Simulation summary

1. HgZn3Te4 (space group Pmn2_1, no. 31), substitutional N on the Te site, site 4b at 0.24 0.66 0.36: HSE06 hybrid DFT E(0/1-) - E_VBM 0.05 eV, E_CBM - E(0/1-) 1.59 eV
2. BaPdS2 (space group Cmcm, no. 63), S vacancy: r2SCAN+rVV10 with HSE06 band edges (remark: further charges may be stable) E(1+/0) - E_VBM 0.56 eV, E_CBM - E(1+/0) 0.63 eV
3. c-In2O3, substitutional Si on the In site next to substitutional Si on the In site: r2SCAN meta-GGA E(3+/2+) - E_VBM -0.30 eV
4. Cd2SnSiP4 (space group I-4, no. 82), substitutional Mn on the Sn site: r2SCAN with HSE06 band edges (remark: further charges may be stable) E(0/1-) - E_VBM 0.71 eV, E_CBM - E(0/1-) 1.25 eV, E(1-/2-) - E_VBM 1.12 eV, E_CBM - E(1-/2-) 0.83 eV
5. Mg2ZnTe3 (space group Cc, no. 9), substitutional N on the Te site, site 4a at 0.38 0.24 0.62: r2SCAN+rVV10 with HSE06 band edges (remark: further charges may be stable) E(0/1-) - E_VBM 0.35 eV, E_CBM - E(0/1-) 2.57 eV
6. 3C-SiC, C vacancy next to substitutional P on the Si site: HSE06 hybrid DFT E(3+/2+) - E_VBM 0.68 eV, E_CBM - E(3+/2+) 1.54 eV, E(2+/1+) - E_VBM 1.09 eV, E_CBM - E(2+/1+) 1.14 eV, E(1+/0) - E_VBM 2.10 eV, E_CBM - E(1+/0) 0.12 eV
7. Ba2MgGa2P4 (space group C2/m), O on P's site, site 4i at 0.48 0 0.23: r2SCAN with HSE06 band edges E(1+/0) - E_VBM 0.90 eV, E_CBM - E(1+/0) 0.01 eV
8. MgGa4O7 (space group C2/c, no. 15), Ga vacancy, site 8f at 0.12 0.44 0.71: r2SCAN with HSE06 band edges E(1-/2-) - E_VBM 2.39 eV, E_CBM - E(1-/2-) 2.11 eV, E(2-/3-) - E_VBM 3.06 eV, E_CBM - E(2-/3-) 1.44 eV